Task: estimate the LDA result for Nb3V3C4 (Amm2).
Answer: unit-cell volume 206.8 Å³, number of formula units Z 2 and volume per atom 10.34 Å³

Q: What does r²SCAN give for orthorhombic Hg2Na2O3 (Imm2)?
A: The unit cell volume is 232.0 Å³, the number of formula units Z is 2 and the volume per atom is 16.57 Å³.

Q: What does r²SCAN give for orthorhombic Hg2MgS3 (Cmc21)?
A: The unit cell volume (24 atoms) is 596.9 Å³ and the volume per atom is 24.87 Å³.

Task: estimate the r2SCANh result for orthorhombic Ta16Ca7PoO48 (Fmm2).
Answer: cell volume 3741 Å³ and number of formula units Z 4

Q: What does r2SCAN+rVV10 give for Ga7AlBi8 (F-43m)?
A: The cell volume is 2021 Å³ and the number of formula units Z is 4.

Task: estimate the r2SCAN+rVV10 result for Hf4SnS8Te2 (P3m1).
Answer: cell volume V (Z = 1) 362.7 Å³ and volume per atom 24.18 Å³

Task: estimate the PET-OMat-S (machine-learned potential) result for ZrTaSiGe (Pmm2).
Answer: unit cell volume (8 atoms) 140.8 Å³

Task: estimate the rVV10 result for monoclinic C10H24N2NiO6 (C2) (remark: doubtful: two programs disagree under rVV10).
Answer: volume of the unit cell (86 atoms) 745.8 Å³ and volume per atom 8.672 Å³

Q: What does PBEsol give for Hf6AlGa (P-6m2)?
A: The conventional cell volume is 156.2 Å³ and the number of formula units Z is 1.

Task: estimate the vdW-DF2 result for trigonal Bi2SrBa2 (P-3m1).
Answer: unit cell volume 242.2 Å³, number of atoms in the cell 5 and volume per atom 48.44 Å³

Q: What does MACE-MPA-0 (machine-learned potential) give for tetragonal PtRuW6 (P4/mmm)?
A: The cell volume is 125.1 Å³ and the number of formula units Z is 1.

Task: estimate the SCAN result for tetragonal PdPtMg2 (P4/mmm).
Answer: unit-cell volume 60.28 Å³, number of formula units Z 1 and volume per atom 15.07 Å³

Q: What does r2SCAN+rVV10 give for trigonal SnCs2F6 (P-3m1)?
A: The unit-cell volume is 167.0 Å³, the number of formula units Z is 1 and the volume per atom is 18.55 Å³.

Task: estimate the LDA result for Au (Im-3m) (remark: doubtful).
Answer: cell volume (2 atoms) 33.45 Å³

Q: What does r2SCAN+rVV10 give for monoclinic SnBe2Ag2S5 (P21)?
A: The unit-cell volume is 1599 Å³ and the number of formula units Z is 8.

Task: estimate the MACE-MPA-0 (machine-learned potential) result for CaCu5 (P6/mmm).
Answer: conventional cell volume (Z = 1) 92.19 Å³ and volume per atom 15.37 Å³

Task: estimate the LDA result for PbCdS2 (R3m).
Answer: unit cell volume (hexagonal axes) 339.4 Å³, number of formula units Z 3 and volume per atom 28.28 Å³

Q: What does r2SCAN+rVV10 give for triclinic C16H8O9Sn3 (P-1)?
A: The conventional cell volume (72 atoms) is 822.2 Å³.

Task: estimate the PBEsol result for orthorhombic SiO2 (Pna21) (remark: doubtful: two programs disagree under PBEsol).
Answer: unit-cell volume (Z = 4) 180.7 Å³

Task: estimate the PET-MAD-S 1.6 (machine-learned potential) result for trigonal Ge11C5 (P3m1).
Answer: volume of the conventional unit cell (Z = 1) 275.2 Å³

Q: What does PET-OMat-S (machine-learned potential) give for trigonal GaAl4P7N12 (P3m1)?
A: The conventional cell volume (24 atoms) is 271.5 Å³.

Task: estimate the r²SCAN result for R8 Si (R-3).
Answer: cell volume (hexagonal axes, 24 atoms) 435.4 Å³

Q: What does HSE06 give for β-KBH4?
A: The cell volume V is 147.8 Å³ and the number of formula units Z is 2.

Task: estimate the r2SCAN+rVV10 result for orthorhombic antiperovskite Ba3SiO.
Answer: unit cell volume 607.6 Å³ and number of atoms in the cell 20